With r²SCAN, we obtain for NbVAu in P-1, triclinic an elastic stiffness constant C11 of 280 GPa, an elastic stiffness constant C12 of 108 GPa, an elastic stiffness constant C13 of 119 GPa, an elastic stiffness constant C22 of 186 GPa, an elastic stiffness constant C23 of 121 GPa and an elastic stiffness constant C33 of 266 GPa.
Calculations on CaLaCu3 in Cmcm, orthorhombic with r²SCAN yield an elastic stiffness constant C11 of 69.6 GPa, an elastic stiffness constant C12 of 37.6 GPa, an elastic stiffness constant C13 of 40.5 GPa, an elastic stiffness constant C22 of 66.3 GPa, an elastic stiffness constant C23 of 49.4 GPa and an elastic stiffness constant C33 of 80.3 GPa.
Calculations on bismuth scandate in R-3, rhombohedral with r²SCAN yield an elastic stiffness constant C11 of 220 GPa, an elastic stiffness constant C12 of 124 GPa, an elastic stiffness constant C13 of 75.7 GPa, an elastic stiffness constant C33 of 128 GPa, an elastic stiffness constant C44 of 51.7 GPa and an elastic stiffness constant C14 of -12.3 GPa.
Calculations on Na2In2B2P4O16(OH)2 in P2_1/c, monoclinic with r²SCAN yield an elastic stiffness constant C46 of -0.4 GPa.
Calculations on BaZn(CO3)F2 in P63/m with r²SCAN yield an elastic stiffness constant C11 of 143 GPa, an elastic stiffness constant C12 of 69.8 GPa, an elastic stiffness constant C13 of 39.8 GPa, an elastic stiffness constant C33 of 83.1 GPa and an elastic stiffness constant C44 of 34.0 GPa.
Calculations on LaY3Mg in C2/m with r²SCAN yield an elastic stiffness constant C11 of 56.0 GPa, an elastic stiffness constant C12 of 25.1 GPa, an elastic stiffness constant C13 of 24.1 GPa, an elastic stiffness constant C22 of 62.6 GPa, an elastic stiffness constant C23 of 29.5 GPa and an elastic stiffness constant C33 of 56.8 GPa.
With r²SCAN, we obtain for double perovskite Ba2SmSbO6 an elastic stiffness constant C11 of 283 GPa, an elastic stiffness constant C12 of 69.7 GPa and an elastic stiffness constant C44 of 62.1 GPa.
Calculations on C3H4N6O in P2_1/c, monoclinic with r²SCAN+rVV10 yield an elastic stiffness constant C11 of 28.3 GPa, an elastic stiffness constant C12 of 10.8 GPa, an elastic stiffness constant C13 of 9.3 GPa, an elastic stiffness constant C22 of 24.8 GPa, an elastic stiffness constant C23 of 13.7 GPa and an elastic stiffness constant C33 of 21.7 GPa.
With r²SCAN, we obtain for Y2RuGe in Amm2, orthorhombic an elastic stiffness constant C44 of 42.4 GPa, an elastic stiffness constant C55 of 39.1 GPa and an elastic stiffness constant C66 of 48.0 GPa.
Calculations on ZrMnSi2 in Pbam, orthorhombic with r²SCAN yield an elastic stiffness constant C11 of 252 GPa, an elastic stiffness constant C12 of 44.2 GPa, an elastic stiffness constant C13 of 77.8 GPa, an elastic stiffness constant C22 of 277 GPa, an elastic stiffness constant C23 of 74.2 GPa and an elastic stiffness constant C33 of 321 GPa.
Calculations on Na2UO2(P2O7) in Pna2_1, orthorhombic with r²SCAN yield an elastic stiffness constant C11 of 132 GPa, an elastic stiffness constant C12 of 38.6 GPa, an elastic stiffness constant C13 of 34.6 GPa, an elastic stiffness constant C22 of 87.3 GPa, an elastic stiffness constant C23 of 17.0 GPa and an elastic stiffness constant C33 of 148 GPa.
With r²SCAN, we obtain for CuZrNS in R-3m an elastic stiffness constant C11 of 231 GPa, an elastic stiffness constant C12 of 130 GPa, an elastic stiffness constant C13 of 93.2 GPa, an elastic stiffness constant C33 of 227 GPa, an elastic stiffness constant C44 of 67.6 GPa and an elastic stiffness constant C14 of -8.3 GPa.
With r²SCAN, we obtain for Y6CoRh5 in Cmmm, orthorhombic an elastic stiffness constant C11 of 162 GPa, an elastic stiffness constant C12 of 79.3 GPa, an elastic stiffness constant C13 of 80.1 GPa, an elastic stiffness constant C22 of 162 GPa, an elastic stiffness constant C23 of 80.3 GPa and an elastic stiffness constant C33 of 170 GPa.
With r²SCAN+rVV10, we obtain for Ba4Te3Se in Cmmm, orthorhombic an elastic stiffness constant C44 of 12.8 GPa, an elastic stiffness constant C55 of 36.2 GPa and an elastic stiffness constant C66 of 12.7 GPa.
Calculations on AgGaSn in Cm, monoclinic with r²SCAN yield an elastic stiffness constant C44 of 17.9 GPa, an elastic stiffness constant C55 of 24.2 GPa, an elastic stiffness constant C66 of 18.6 GPa, an elastic stiffness constant C15 of 5.6 GPa, an elastic stiffness constant C25 of -2.8 GPa and an elastic stiffness constant C35 of 9.0 GPa.
Calculations on Ca5Zr3F22 in P21212 with r²SCAN yield an elastic stiffness constant C44 of 67.3 GPa, an elastic stiffness constant C55 of 32.7 GPa and an elastic stiffness constant C66 of 41.0 GPa.
With r²SCAN+rVV10, we obtain for C4H5O3F3 in P-1 an elastic stiffness constant C45 of -1.6 GPa, an elastic stiffness constant C46 of -0.4 GPa and an elastic stiffness constant C56 of 1.5 GPa.
Calculations on La6CoSn2 in Fm-3m with r²SCAN yield an elastic stiffness constant C11 of 60.2 GPa, an elastic stiffness constant C12 of 30.6 GPa and an elastic stiffness constant C44 of 31.8 GPa.
With r²SCAN, we obtain for coesite (silica) an elastic stiffness constant C46 of -11.2 GPa.
Calculations on SrPt2Al3 in C2/m, monoclinic with r²SCAN yield an elastic stiffness constant C44 of 50.3 GPa, an elastic stiffness constant C55 of 37.1 GPa, an elastic stiffness constant C66 of 51.1 GPa, an elastic stiffness constant C15 of 11.0 GPa, an elastic stiffness constant C25 of -9.0 GPa and an elastic stiffness constant C35 of -8.0 GPa.
With r²SCAN+rVV10, we obtain for C12H11Br2CuN3 in P21 an elastic stiffness constant C11 of 19.4 GPa, an elastic stiffness constant C12 of 11.9 GPa, an elastic stiffness constant C13 of 10.2 GPa, an elastic stiffness constant C22 of 13.4 GPa, an elastic stiffness constant C23 of 6.6 GPa and an elastic stiffness constant C33 of 24.6 GPa.
With r²SCAN+U, we obtain for Ba5V5O14 in C2 an elastic stiffness constant C11 of 178 GPa, an elastic stiffness constant C12 of 67.9 GPa, an elastic stiffness constant C13 of 58.6 GPa, an elastic stiffness constant C22 of 177 GPa, an elastic stiffness constant C23 of 59.0 GPa and an elastic stiffness constant C33 of 219 GPa.
Calculations on Ba3Sn4Ge2 in C2/m, monoclinic with r²SCAN yield an elastic stiffness constant C11 of 83.8 GPa, an elastic stiffness constant C12 of 11.0 GPa, an elastic stiffness constant C13 of 20.5 GPa, an elastic stiffness constant C22 of 77.7 GPa, an elastic stiffness constant C23 of 39.4 GPa and an elastic stiffness constant C33 of 61.2 GPa.
With r²SCAN, we obtain for Li2PtO3 in C2/m an elastic stiffness constant C46 of -12.6 GPa.